Au-Zn compound Au7Zn in Fm-3m by r²SCAN => colour CIELAB (L*) 85, colour CIELAB (a*) 14, colour CIELAB (b*) 20, colour CIELAB (C*) 24
La-Cu-In compound La2CuIn2 in C2/m by r²SCAN => colour CIELAB (L*) 78, colour CIELAB (a*) -2, colour CIELAB (b*) 5, colour CIELAB (C*) 5
Zr2TiPd4P4 in Pm by r²SCAN => colour CIELAB (L*) 76, colour CIELAB (a*) 2, colour CIELAB (b*) 3, colour CIELAB (C*) 4
BaSrPdAg in F-43m by r²SCAN => colour CIELAB (L*) 74, colour CIELAB (a*) -1, colour CIELAB (b*) -3, colour CIELAB (C*) 3
TaIrZn in Cmcm by r²SCAN => colour CIELAB (L*) 74, colour CIELAB (a*) 2, colour CIELAB (b*) 1, colour CIELAB (C*) 2
Ba-Pd-Au compound Ba2PdAu2 in C2/m by r²SCAN => colour CIELAB (L*) 69, colour CIELAB (a*) 1, colour CIELAB (b*) 5, colour CIELAB (C*) 5
AgNiS4 (silver nickel sulfide) in P2/c by r²SCAN => colour CIELAB (L*) 62, colour CIELAB (a*) 4, colour CIELAB (b*) 2, colour CIELAB (C*) 5
Sc-Mg-Ag compound ScMgAg in I4mm by r²SCAN => colour CIELAB (L*) 76, colour CIELAB (a*) -4, colour CIELAB (b*) 8, colour CIELAB (C*) 9
RbPdH2 (rubidium palladium hydride) in Cmcm by r²SCAN => colour CIELAB (L*) 52, colour CIELAB (a*) 1, colour CIELAB (b*) 5, colour CIELAB (C*) 5
Zr-Pt-Ag compound Zr2Pt2Ag in P4/mbm by r²SCAN => colour CIELAB (L*) 74, colour CIELAB (a*) 0.00, colour CIELAB (b*) 2, colour CIELAB (C*) 2
CoRh2InB (cobalt rhodium indium boride) in P4/mmm by r²SCAN => colour CIELAB (L*) 80, colour CIELAB (a*) 1, colour CIELAB (b*) 9, colour CIELAB (C*) 9
CrB-type GaNd by r²SCAN => colour CIELAB (L*) 71, colour CIELAB (a*) 2, colour CIELAB (b*) 0.00, colour CIELAB (C*) 2
Ag2BiSbTe4 in P2/m by r2SCAN+rVV10 => colour CIELAB (L*) 89, colour CIELAB (a*) -1, colour CIELAB (b*) -2, colour CIELAB (C*) 2
Y-Nb-Ru compound Y2NbRu2 in Immm by r²SCAN => colour CIELAB (L*) 80, colour CIELAB (a*) 2, colour CIELAB (b*) 0.00, colour CIELAB (C*) 2
As3GePt4Sr2 in P-4m2 by r²SCAN => colour CIELAB (L*) 75, colour CIELAB (a*) 2, colour CIELAB (b*) 9, colour CIELAB (C*) 9
KCd2Zn2P3 (potassium cadmium zinc phosphide) in R-3m by r²SCAN => colour CIELAB (L*) 63, colour CIELAB (a*) 0.00, colour CIELAB (b*) -5, colour CIELAB (C*) 5
Ca4Pt3Ag in R-3m by r²SCAN => colour CIELAB (L*) 84, colour CIELAB (a*) -1, colour CIELAB (b*) 6, colour CIELAB (C*) 6
YbAgSb (ytterbium silver antimonide) in Pnma by r²SCAN => colour CIELAB (L*) 72, colour CIELAB (a*) -1, colour CIELAB (b*) -5, colour CIELAB (C*) 6
BaRuIrGe2 (barium ruthenium iridium germanide) in I-4m2 by r²SCAN => colour CIELAB (L*) 71, colour CIELAB (a*) -2, colour CIELAB (b*) 2, colour CIELAB (C*) 3
MnCoGe in P-62m by r²SCAN => colour CIELAB (L*) 80, colour CIELAB (a*) -3, colour CIELAB (b*) 0.00, colour CIELAB (C*) 3
LaAuSi2 (lanthanum gold silicide) in Cmcm by r²SCAN => colour CIELAB (L*) 78, colour CIELAB (a*) -1, colour CIELAB (b*) -1, colour CIELAB (C*) 2
LaNi5Si2 (lanthanum nickel silicide) in Immm by r²SCAN => colour CIELAB (L*) 79, colour CIELAB (a*) 3, colour CIELAB (b*) 7, colour CIELAB (C*) 8
Cu-Ag compound Cu8Ag in I4/mmm by r²SCAN => colour CIELAB (L*) 86, colour CIELAB (a*) 1, colour CIELAB (b*) 8, colour CIELAB (C*) 8
Y-Cu-Zn compound Y2CuZn5 in Cmcm by r²SCAN => colour CIELAB (L*) 83, colour CIELAB (a*) 0.00, colour CIELAB (b*) 15, colour CIELAB (C*) 15
Sr2Pd2Sb3 (strontium palladium antimonide) in Cmcm by r2SCAN+rVV10 => colour CIELAB (L*) 74, colour CIELAB (a*) -1, colour CIELAB (b*) 8, colour CIELAB (C*) 8
K3Mn4F12 (potassium manganese fluoride) in Im-3m by r2SCAN+U => colour CIELAB (L*) 5, colour CIELAB (a*) -2, colour CIELAB (b*) -13, colour CIELAB (C*) 13
Sr2Cu4AgAs3 (strontium copper silver arsenide) in P-4m2 by r²SCAN => colour CIELAB (L*) 71, colour CIELAB (a*) 9, colour CIELAB (b*) 3, colour CIELAB (C*) 9
K3Cu8Se6 (potassium copper selenide) in C2/m by r²SCAN => colour CIELAB (L*) 57, colour CIELAB (a*) -4, colour CIELAB (b*) 3, colour CIELAB (C*) 5
Mg5PdIn2Ga2 in P4/mbm by r²SCAN => colour CIELAB (L*) 92, colour CIELAB (a*) -2, colour CIELAB (b*) 6, colour CIELAB (C*) 6
Ca2RhZn in Amm2 by r²SCAN => colour CIELAB (L*) 80, colour CIELAB (a*) -2, colour CIELAB (b*) 5, colour CIELAB (C*) 6
YZnAl in P63/mmc by r²SCAN => colour CIELAB (L*) 71, colour CIELAB (a*) 8, colour CIELAB (b*) 8, colour CIELAB (C*) 11
Ta2Co3Si (tantalum cobalt silicide) in P63/mmc by r²SCAN => colour CIELAB (L*) 78, colour CIELAB (a*) 2, colour CIELAB (b*) -3, colour CIELAB (C*) 4